Pr2ZnSi (P4/mmm)
functional: SevenNet-0 (machine-learned potential)
formation energy per atom: -0.44 eV per atom

Cd2HgO3 (#12)
functional: MACE-MPA-0 (machine-learned potential)
formation energy per atom: -0.85 eV per atom